- MgLaLuO4 (Aem2), at 2 GPa: r2SCAN maximum first-shell Mg–neighbour separation r_max 2.058 Å, volumetric change -1.391 %